ordered Bi3Te1.5S2.5 (space group Cm) by rev-vdW-DF2 => volume of the conventional unit cell (28 atoms) 824.0 Å³
AgTlTe (space group Pnma) by DFT-PBE => unit cell volume 348.6 Å³, number of atoms in the cell 12
AlGaIn2Se6 (space group C2/c) by r2SCAN+rVV10 => volume of the conventional unit cell 1031 Å³, number of atoms in the cell 40
NbBaAs2O8 (space group P-3m1) by DFT-PBEsol => volume of the conventional unit cell (Z = 1) 193.6 Å³
Hf3Ru4Zn (space group R-3m) by DFT-HSE06 => unit cell volume (hexagonal axes, 24 atoms) 382.5 Å³
Mg2SrF6 (space group P-31m) by DFT-r2SCAN => unit cell volume 122.6 Å³, number of atoms in the cell 9
Sr4Fe4O11 (space group P4/mmm) by r2SCAN+U => volume of the conventional unit cell (Z = 1) 233.1 Å³
Ti2NbHfSi4 (space group Pmmm) by MACE-MPA-0 (machine-learned potential) => unit cell volume (Z = 1) 125.6 Å³, volume per atom 15.70 Å³
Ag2PbS3 (space group Cc) by DFT-PBEsol => unit cell volume (Z = 4) 587.3 Å³
ordered In0.5Sc0.5N (space group R3m) by DFT-PBEsol => volume of the unit cell (hexagonal axes, 12 atoms) 177.0 Å³
HfTiN2 (space group R-3m) by DFT-PBEsol => volume of the unit cell (hexagonal axes) 124.8 Å³, number of formula units Z 3
Ni2SnSb (space group P-6m2) by AM05 => volume of the unit cell 66.46 Å³, number of formula units Z 1, volume per atom 16.61 Å³
PdCu2In (space group P4/mmm) by DFT-r2SCAN => unit-cell volume 58.20 Å³, number of atoms in the cell 4, volume per atom 14.55 Å³
Ba2Cd2P2O11Se (space group P21/c) by DFT-r2SCAN => volume of the conventional unit cell (72 atoms) 1119 Å³
HgMgS2 (space group Pmc21) by DFT-r2SCAN => unit-cell volume 194.2 Å³, number of formula units Z 2
W3MoSe6Te2 (space group Pmm2) by PBE+D3(BJ) => unit cell volume 252.0 Å³, number of atoms in the cell 12, volume per atom 21.00 Å³